Calculated properties

RaCrS$_2$ (P4/nmm) / DFT (PBEsol) / unit-cell volume 192.3 Å³ / number of formula units Z 2 / volume per atom 24.04 Å³